[DFT-r2SCAN] Ta2Ru3Sn2 in R3m, 99Ru Mössbauer spectrum: mean isomer shift against Ru metal = -0.33 mm/s
[DFT-r2SCAN] Ti3ScSr4O12 in Im-3m, cubic: net magnetic moment = 0.05 μB per atom
[DFT-r2SCAN] BaCuTe2O6 in C2/c, monoclinic: bulk over shear modulus = 2.26, longitudinal sound speed = 3.55 km/s, transverse sound speed = 1.87 km/s, mean sound speed = 2.09 km/s, Debye temperature = 239 K, minimum lattice thermal conductivity = 0.59 W/(m K)
[DFT-r2SCAN] Ac2Fe2Si2C in C2/m: states at Fermi level with spin-orbit coupling = 0.19 per eV per atom
[DFT-r2SCAN] AgIr3Sr2Sb4 in P-4m2, tetragonal: interband ε2 (0.5 eV) = 62, interband ε2 (0.75 eV) = 44, interband ε2 (1 eV) = 27, interband ε2 (1.25 eV) = 20, interband ε2 (1.5 eV) = 16, interband ε2 (2 eV) = 8.1
[DFT-r2SCAN] AuCu2La in Cmcm, orthorhombic: resistivity times mean free path along worst axis = 22.1 ×10⁻¹⁶ Ω m²
[AM05] Ge3SSeTe in Imm2, orthorhombic: calculated band gap = 0.00 eV
[DFT-r2SCAN] InPt4Ti3 in Pmma, orthorhombic: nearest neighbours (Ti–Pt) = 2.74 Å, nearest neighbours (Pt–In) = 2.81 Å
[HSE06 with spin–orbit coupling] SnSe2 in Fd-3m, cubic: undoped carriers of each sign (600 K) = 2.5e+16 per cm³, undoped carriers of each sign (900 K) = 9.4e+17 per cm³
[r2SCAN+rVV10] LuS2 in Pnma, (201) surface: surface ionization energy = 4.82 eV
[DFT-r2SCAN] Ti3Au2B4 in P-3m1, (0001) surface: surface energy = 0.91 J/m²
[GW (G₀W₀@HSE06)] γ-Ge3N4 in Fd-3m: calculated band gap = 3.63 eV
[r2SCAN with HSE06 band edges] CuPt-ordered Ga0.5Al0.5As in R3m, rhombohedral, vacant As site, Wyckoff site 3a, x = 0, y = 0, z = 0.62 (remark: further charges may be stable): transition level above valence band (+3/+1) = 0.17 eV, transition level below conduction band (+3/+1) = 1.55 eV, transition level above valence band (+1/-1) = 0.78 eV, transition level below conduction band (+1/-1) = 0.94 eV, transition level above valence band (-1/-2) = 1.50 eV, transition level below conduction band (-1/-2) = 0.21 eV
[CHGNet 0.3.0 (machine-learned potential)] NiCaO3 in I4/mcm, tetragonal: volume = 10.6 Å³ per atom
[DFT-HSE06] cubic Sc2O3, complex of interstitial H and a N dopant on an O site: transition level above valence band (+3/0) = 1.36 eV, transition level below conduction band (+3/0) = 4.34 eV, transition level above valence band (0/-2) = 4.67 eV, transition level below conduction band (0/-2) = 1.03 eV
[r2SCAN with HSE06 band edges] diamond (C), substitutional Gd: zero phonon line (electron capture at charge 0) = 2.82 eV, mean phonon energy (electron capture at charge 0) = 67 meV, emission width at 300 K (electron capture at charge 0) = 0.39 eV
[DFT-r2SCAN] Y2MoO6 in C2/c: mean electron effective mass = 12.00 electron masses
[DD-PBE0] ordered In0.2Al0.8P in R3m, rhombohedral: calculated band gap = 1.82 eV
[DFT-r2SCAN] La6AsO12 in R-3, rhombohedral: net magnetic moment = 0.05 μB per atom
[DFT-r2SCAN] Zn5Au4Y2 in Fmmm, orthorhombic: nearest neighbours (Au–Zn) = 2.59 Å, nearest neighbours (Zn–Zn) = 2.62 Å, nearest neighbours (Y–Au) = 3.03 Å
[DFT-r2SCAN] TbAl2Si2 in P-3m1, (10-10) surface, ending in half a plane of Tb over AlSi: tensile surface stress averaged over directions = 0.9 N/m
[SevenNet-0+D3(BJ) (machine-learned potential)] ZrNa2Cs2Se4 in C222, orthorhombic: lowest optical phonon at the zone centre (negative if imaginary) = 25.18 cm⁻¹
[r2SCAN+rVV10] Lu2CBr2 in P-3m1: energy above hull = 0.0 meV/atom, cohesive energy = 5.52 eV/atom, density = 7.88 g/cm³
[DFT-r2SCAN] wurtzite BeO in P6_3mc, hexagonal, complex of interstitial H and a B dopant on a Be site: binding energy (positive if they attract) (B_Be(+1) + H_i(+1) → B_Be–H_i(+2)) = -0.68 eV, binding energy (positive if they attract) (B_Be(+1) + H_i(-1) → B_Be–H_i(0)) = 1.34 eV, binding energy (positive if they attract) (B_Be(-1) + H_i(-1) → B_Be–H_i(-2)) = 0.97 eV